Calculated properties

PrOsC2 (space group Amm2); r2SCAN; mass density: 9.78 g/cm³; decomposition energy (negative if stable): 151 meV/atom; electronic DOS g(E_F): 0.40 per eV per atom
Nb3V2Ga3H (space group P63/mcm); r2SCAN; mass density: 7.74 g/cm³; crystal binding energy relative to isolated atoms: 4.78 eV/atom; electronic DOS g(E_F): 0.653 per eV per atom
Pb2BiO2(AsO4) (space group Cmc21); r2SCAN; mass density: 7.98 g/cm³; decomposition energy (negative if stable): 8 meV/atom; crystal binding energy relative to isolated atoms: 4.17 eV/atom
copper germanate (space group P2/m); r2SCAN; mass density: 6.22 g/cm³; decomposition energy (negative if stable): 45 meV/atom; crystal binding energy relative to isolated atoms: 4.61 eV/atom; vs experiment: CuGeO3 (Pmma): density 5.11 g/cm³